When a SrCu<sub>2</sub>Ge<sub>2</sub>(1 0 3) slab (I4/mmm, no. 139) (slab: large) is calculated with BEEF-vdW, on RPBE's structures, the E<sub>ads</sub> of H<sub>2</sub>O (BEEF-vdW) is -0.59 eV, the E<sub>ads</sub> of NH<sub>3</sub> (BEEF-vdW) is -0.69 eV and the E<sub>ads</sub>(H<sub>2</sub>O) − E<sub>ads</sub>(NH<sub>3</sub>) (BEEF-vdW) is 0.105 eV.
We ran r²SCAN on La2NiSn3 (Cm) and found that its DOS at the Fermi level is 0.43 per eV per atom.
We ran r²SCAN on Pb4IF7 (Cmcm) and found that its E<sub>hull</sub> is 2 meV atom⁻¹, its cohesive energy of the solid is 3.90 eV atom⁻¹, its mass density is 7.90 g cm⁻³ and its ΔE<sub>f</sub> with SOC is -2.217 eV atom⁻¹.
When K<sub>2</sub>SiO<sub>2</sub>(NH<sub>2</sub>)<sub>2</sub> (P2<sub>1</sub>/c, no. 14) is calculated with r²SCAN, the rms atomic displacement of potassium per Cartesian direction at 298 K is 0.135 Å, the rms atomic displacement of silicon per Cartesian direction at 298 K is 0.103 Å, the rms atomic displacement of oxygen per Cartesian direction at 298 K is 0.134 Å, the rms atomic displacement of nitrogen per Cartesian direction at 298 K is 0.131 Å and the rms atomic displacement of hydrogen per Cartesian direction at 298 K is 0.187 Å.
When Zr<sub>3</sub>Ag<sub>2</sub>Zn (P4/mmm, no. 123) is calculated with r²SCAN, the unscreened free-carrier plasma energy ħω_p is 3.23 eV, the minimum Drude plasma frequency over polarization directions is 2.40 eV, the lowest plasmon energy is 12.95 eV, the −ε<sub>1</sub>/ε<sub>2</sub> at 633 nm is 0.25, the solar absorptance of an opaque sample is 41 % and the visible light transmittance of a 10 nm film is 30 %.
We ran r2SCAN+rVV10 on C<sub>10</sub>H<sub>8</sub>Cl<sub>2</sub>N<sub>2</sub>OSV (P-1, no. 2) and found that its net spin moment is 0.00 μ_B/atom.
When CB electrons in WCoB (Pnma, no. 62) is calculated with HSE06 with spin–orbit coupling, the thermopower at 300 K for a doping level of 1e+18 cm⁻³ is -6 uV/K, the thermopower at 300 K for a doping level of 1e+19 cm⁻³ is -6 uV/K, the thermopower at 300 K for a doping level of 1e+20 cm⁻³ is -7 uV/K and the thermopower at 300 K for a doping level of 1e+21 cm⁻³ is -9 uV/K.
When BaSrCrRuO<sub>6</sub> (P6<sub>3</sub>mc, no. 186) is calculated with r²SCAN, the formation energy from the elements is -2.34 eV atom⁻¹.
We ran r²SCAN on a small electron polaron in PbAs<sub>2</sub>O<sub>6</sub> (P-31m, no. 162) and found that its stabilisation energy of the self-trapped state is 0.31 eV, its level depth from the CBM (E<sub>CBM</sub> − E) is 1.90 eV, its distortion energy E<sub>dist</sub> is 1.59 eV and its hopping barrier is 0.31 eV.
We ran r2SCAN+rVV10 on Sm<sub>2</sub>Te<sub>5</sub> (Cmcm, no. 63) and found that its unscreened free-carrier plasma energy ħω_p is 5.59 eV, its minimum Drude plasma frequency over polarization directions is 0.12 eV, its lowest plasmon energy is 2.24 eV, its photon-energy span of the clear window above the plasmon is 0.00 eV and its solar absorptance of an opaque sample is 46 %.
We ran r²SCAN on D03 Cu<sub>3</sub>Sn and found that its interband ε<sub>2</sub> at 3 eV is 14 and its interband ε<sub>2</sub> at 5 eV is 7.1.
We ran r2SCAN with spin–orbit coupling on free holes in Zr<sub>2</sub>TiNi<sub>4</sub>Sb<sub>4</sub> (I-42m, no. 121) (remark: The undoped crystal's own electrons and holes change the coefficient by 10 μV/K or more up to 10¹⁸ per cm³ at 600 K and up to 10¹⁹ at 900 K, and the second set's often at heavier doping and lower temperature too. Those values, of which some even have their sign reversed, hang on the gap, and on giving electrons and holes the same relaxation time. HSE06 gives these bands a gap of 0.69 eV) and found that its thermopower at 300 K for a doping level of 1e+18 cm⁻³ is 550 uV/K, its thermopower at 300 K for a doping level of 1e+19 cm⁻³ is 352 uV/K, its thermopower at 300 K for a doping level of 1e+20 cm⁻³ is 157 uV/K and its thermopower at 300 K for a doping level of 1e+21 cm⁻³ is 67 uV/K.